Computed values

r2SCAN meta-GGA predicts that K6Si2O7 [P2_1/c, No. 14] (temperature: 300 K) has a median speed (heat carriers) of 2.5 km/s.

r2SCAN meta-GGA predicts that Sr4SbAsO [P4/nmm, No. 129] has a formation energy of -1.84 eV/atom.

r2SCAN+rVV10 predicts that cubic KCl(100) deposited on rhombohedral KLaO2(0001) has a work of separation of 0.263 J/m², a shortest distance across of 2.66 Å and an interface dipole of 1.52 eV.

r2SCAN+rVV10 predicts that a neutral S vacancy in Tl3USb3S8 [R-3m, No. 166] (6c site (0, 0, 0.26), under S-rich conditions) (remark: Another defect let the crystal relax to a form that is 4 meV per atom lower, so the crystal is unstable at 0 K) has a unrelaxed formation energy of 1.90 eV and a change of net moment of 0.0 μB.

r2SCAN+U predicts that Sm2MnInO6 (samarium manganese indium oxide) [P2_1/c, No. 14] (remark: 4f moments left out; the magnetic order is undecided) has a largest atomic moment of 3.36 μB, a magnetisation of 0.37 T and a lead of parallel spins over the best other order of 0.0 meV per magnetic atom.

HSE06 hybrid DFT gives the neutral O interstitial in Si7CGe6 [R3, No. 146] (28 atoms/cell) a calculated gap between filled and empty levels of 1.168 eV.

r2SCAN meta-GGA gives Sr2MnRh3Sb4 [P-4m2] a calculated band gap with spin-orbit coupling of 0.00 eV.

r2SCAN + SOC predicts that BeGeSb2 [I-42d, No. 122] (remark: The undoped crystal's own electrons and holes change the coefficient by 10 μV/K or more up to 10¹⁹ per cm³ at 300 K, up to 10¹⁹ at 600 K and up to 10²⁰ at 900 K, and the second set's often at heavier doping and lower temperature too. Those values hang on the gap, and on giving electrons and holes the same relaxation time. r2SCAN usually makes a gap too narrow. HSE06 gives these bands a gap of 0.36 eV) has a undoped conductivity over relaxation time (300 K) of 0.68 ×10¹⁸ per Ω m s, a undoped conductivity over relaxation time (600 K) of 2.5 ×10¹⁸ per Ω m s and a undoped conductivity over relaxation time (900 K) of 5.1 ×10¹⁸ per Ω m s.